KMgInBr6 (P-31c) by r2SCAN+rVV10 -> hull distance 15 meV/atom, cohesive energy 3.04 eV atom⁻¹, volumetric mass density 3.77 g/cm³
KGaSn2F8 (P-1) by r2SCAN meta-GGA -> hull distance 20 meV/atom, cohesive energy 4.13 eV atom⁻¹, volumetric mass density 4.02 g/cm³, formation energy with SOC -2.691 eV atom⁻¹
LiCdSI (R3m) by r2SCAN+rVV10 -> hull distance 45 meV/atom, cohesive energy 2.90 eV atom⁻¹, volumetric mass density 4.19 g/cm³, formation energy with SOC -1.023 eV atom⁻¹
FeP2TeO8 (P-1) by r2SCAN+U -> hull distance 46 meV/atom, volumetric mass density 3.66 g/cm³, formation energy with SOC -1.979 eV atom⁻¹
Rb3Pb2Br5Cl2 (I4/mmm) by r2SCAN+rVV10 -> hull distance 87 meV/atom, cohesive energy 3.12 eV atom⁻¹, volumetric mass density 3.95 g/cm³, formation energy with SOC -1.514 eV atom⁻¹
triclinic Br₆Li₂NaTi (No. 1) by r2SCAN+U+rVV10 -> hull distance 25 meV/atom, volumetric mass density 3.76 g/cm³
cubic Bi₃F₁₀Tl (No. 225) by r2SCAN meta-GGA -> hull distance 0.0 meV/atom, cohesive energy 3.79 eV atom⁻¹, volumetric mass density 7.78 g/cm³, formation energy with SOC -2.376 eV atom⁻¹
CsUTaS6 (P312) by r2SCAN+rVV10 -> hull distance 107 meV/atom, cohesive energy 5.01 eV atom⁻¹, volumetric mass density 4.35 g/cm³, formation energy with SOC -1.296 eV atom⁻¹
monoclinic C₁₅H₁₈O₄ (No. 4) by r2SCAN+rVV10 -> hull distance 163 meV/atom, cohesive energy 4.84 eV atom⁻¹, volumetric mass density 1.33 g/cm³
triclinic C₄H₉NO₂S (No. 2) by r2SCAN+rVV10 -> hull distance 102 meV/atom, cohesive energy 4.27 eV atom⁻¹, volumetric mass density 1.57 g/cm³
orthorhombic AsNbO₅ (No. 33) by r2SCAN meta-GGA -> hull distance 7 meV/atom, cohesive energy 5.46 eV atom⁻¹, volumetric mass density 3.83 g/cm³
monoclinic AlIn₂SbSe₆ (No. 15) by r2SCAN+rVV10 -> hull distance 85 meV/atom, cohesive energy 3.39 eV atom⁻¹, volumetric mass density 4.71 g/cm³, formation energy with SOC -0.581 eV atom⁻¹
UNpO4 (R-3m) by r2SCAN+U -> hull distance 7 meV/atom, volumetric mass density 11 g/cm³
Sr3CaO4 (Pm-3m) by r2SCAN meta-GGA -> hull distance 37 meV/atom, cohesive energy 5.35 eV atom⁻¹, volumetric mass density 4.64 g/cm³
B6H10 (Cmc21) by r2SCAN+rVV10 -> hull distance 47 meV/atom, cohesive energy 3.86 eV atom⁻¹, volumetric mass density 0.89 g/cm³ [experiment: B6H10 (orthorhombic): density 0.86 g/cm³ (solid, below its melting point)]
trigonal GaHSnSr (No. 156) by r2SCAN meta-GGA -> hull distance 0.0 meV/atom, cohesive energy 3.11 eV atom⁻¹, volumetric mass density 5.20 g/cm³, formation energy with SOC -0.558 eV atom⁻¹